r2SCAN+U+rVV10 gives Br8Sn3V [R-3m, No. 166] a total magnetic moment of 0.00 μB/formula unit.

DFT (LDA) predicts that MnFeNi2 [I-4m2] (remark: another spin order may be lower) has a total spin moment per formula unit of 7.17 μB.

r2SCAN+rVV10 predicts that As3Hf2Si [P-4m2, No. 115] has a total magnetic moment per formula unit of 0.00 μB.

rev-vdW-DF2 gives VZrPtS6 [P3m1] (remark: another spin order may be lower) a total spin moment of 1.07 μB per formula unit.

DFT-r2SCAN gives CrSe2Tl [R3m, No. 160] (remark: the magnetic order is undecided) a net magnetic moment of 3.0 μB per formula unit.

DFT-PBEsol predicts that cubic SrRuO3 [Pm-3m] has a net magnetic moment of 1.40 μB per formula unit.

revTPSS predicts that O8TiV2W [Pm, No. 6] (remark: another spin order may be lower) has a magnetic moment of 3.16 μB/formula unit.

r2SCAN+rVV10 predicts that BaCl2N2Sr3 [R3m, No. 160] has a net moment of 0.00 μB/formula unit.

DFT-r2SCAN gives Mn2ScO5(OH) [Cm] a total spin moment per formula unit of 0.00 μB.

DFT-r2SCAN predicts that Br3ILiMnNa [P1, No. 1] (remark: another spin order may be lower) has a magnetic moment of 5.00 μB per formula unit.

r2SCAN+U predicts that HfLi2NiO4 [P2/c, No. 13] has a total spin moment of 0.00 μB/formula unit.

DFT-r2SCAN gives NaO6P2Rb [P1, No. 1] a total magnetic moment of 0.00 μB/formula unit.

HSEsol predicts that Sr2CuO2Br2 [I4/mmm] (remark: in its own antiferromagnetic order) has a net magnetisation per formula unit of 0.00 Bohr magnetons.

SCAN+rVV10 gives CuMnRbTe2 [I-4m2, No. 119] (remark: other calculations of this phase find no net moment) a total spin moment of 5.0 μB per formula unit.

DFT-PBE gives PuRu2Si2 [I4/mmm, No. 139] a net magnetisation per formula unit of 5.2 Bohr magnetons.

DFT-r2SCAN predicts that PdPtS2 [Pmmm, No. 47] has a total magnetic moment of 0.00 μB per formula unit.

OFR2 gives SnU [P4/mmm, No. 123] (remark: doubtful: it relaxed to a cell whose proportions differ from the given one's by over 8%; another spin order may be lower) a net magnetic moment of 3.21 μB per formula unit.

revTPSS predicts that BaFe2P2O8 [P-1] (remark: other calculations of this phase find no net moment) has a total spin moment of 8.00 μB/formula unit.

HSEsol gives hexagonal FeGe [P6/mmm, No. 191] (remark: other calculations of this phase find no net moment) a total spin moment of 2.60 μB/formula unit.

PBEsol+SOC gives GeMnPr [P4/nmm, No. 129] (remark: other calculations of this phase find no net moment) a net magnetic moment of 4.11 μB per formula unit.

DFT-r2SCAN predicts that CsCuGe4K2 [Pnma, No. 62] has a total spin moment of 0.00 μB/formula unit.

DFT-PBEsol predicts that TlNaNiF4 [I4mm] (remark: another spin order may be lower) has a net magnetic moment of 2.00 μB/formula unit.

DFT-r2SCAN predicts that hexagonal F6GeRb2 [P63mc, No. 186] has a total spin moment per formula unit of 0.00 μB.

WC gives NiAu [P4/nmm] (remark: other calculations of this phase find no net moment) a magnetic moment of 0.52 μB/formula unit.

DFT-r2SCAN predicts that Li2Ta3S6 [P63/mcm] has a net moment per formula unit of 0.00 μB.

DFT (LDA) predicts that Fe7Mn [Im-3m, No. 229] has a net magnetic moment of 14.38 μB per formula unit.

r2SCAN+U gives Ba3CrFe3O18W3 [P3, No. 143] (remark: the magnetic order is undecided) a magnetic moment per formula unit of 0.00 μB.

r2SCAN+rVV10 gives NaLi11Cu5AuSn6 [P3m1] a total spin moment of 0.00 μB per formula unit.

r2SCAN+U+rVV10 predicts that Bi2Fe2O5 [Cc] has a total magnetic moment of 0.00 μB per formula unit.

DFT-r2SCAN predicts that Rh3Si8Y8 [Pm, No. 6] has a magnetic moment per formula unit of 1.90 μB.

r2SCAN+rVV10 predicts that Cs2CuHSe2 [C2/m, No. 12] has a net magnetisation per formula unit of 0.00 Bohr magnetons.

AM05 gives L12 CrPt3 [Pm-3m, No. 221] a net magnetisation per formula unit of 2.68 Bohr magnetons.